Crystal  System  Theory  Remark  Migration barrier in all three dimensions [eV]
germanium dioxide (GeO₂)  diffusion of interstitial hydrogen, α-quartz, +1 charge state  CCSD(T) embedded in RPA+  this method missed its lab check  0.38